hybrid DFT (HSE06) gives Ca₂SnO₄ (dicalcium stannate) [I4/mmm, #139] (pressure: 16 GPa) a theoretical bandgap of 5.52 eV. In the lab, Ca2SnO4 (Pbam) at ambient pressure shows a band gap of 5.05 eV. DFT (r2SCAN) gives La2CuGe3 [Pmm2] an avg. Bader vol. (La) of 23.3 Å3, an avg. Bader vol. (Cu) of 18.4 Å3 and an avg. Bader vol. (Ge) of 23.7 Å3. DFT (r2SCAN) predicts that Mg₅Ag₃ [I4/mcm, #140] has a free-carrier plasma frequency of 4.79 eV, a r.m.s. Fermi speed of 10.5 ×10⁵ m/s, a ρλ of 23.7 ×10⁻¹⁶ Ω m², a minimum plasma energy ħω_p of 4.73 eV, a ħω_p (max) of 4.83 eV and a ρλ product along the best axis of 23.5 ×10⁻¹⁶ Ω m². r2SCAN with HSE06 band edges predicts that Li_Mg in MgCdO₂ [R3m, #160] (in the growth limit that most favours this defect) (remark: further charges may be stable) has a charge-state +1 formation energy (EF at the VB maximum) of 1.55 eV, a charge-state 0 formation energy (EF at the VB maximum) of 1.31 eV and a charge-state -1 formation energy (EF at the VB maximum) of 2.09 eV.